Computed values

## rhombohedral ordered Sr₀.₅Ca₀.₅F₂ (No. 166), holes
HSE06 + SOC results
thermoelectric power (TEP) at 900 K with doping of 1e+18 per cubic centimetre: 884 uV/K
thermoelectric power (TEP) at 900 K with doping of 1e+19 per cubic centimetre: 686 uV/K
thermoelectric power (TEP) at 900 K with doping of 1e+20 per cubic centimetre: 487 uV/K
thermoelectric power (TEP) at 900 K with doping of 1e+21 per cubic centimetre: 290 uV/K

## tetragonal Li₂(BF₄)F (No. 141), electrons
r2SCAN + SOC results
thermoelectric power (TEP) at 900 K with doping of 1e+18 per cubic centimetre: -592 uV/K
thermoelectric power (TEP) at 900 K with doping of 1e+19 per cubic centimetre: -395 uV/K
thermoelectric power (TEP) at 900 K with doping of 1e+20 per cubic centimetre: -205 uV/K
thermoelectric power (TEP) at 900 K with doping of 1e+21 per cubic centimetre: -66 uV/K